DFT results

When Ca<sub>5</sub>MgZn<sub>2</sub> (space group I4/mcm) is calculated with r²SCAN, the volume of the conventional unit cell is 1009 Å³ and the number of formula units Z is 4.
When ZrTi4Ga2 (space group Cmmm) is calculated with r²SCAN, the volume of the conventional unit cell (Z = 2) is 247.8 Å³.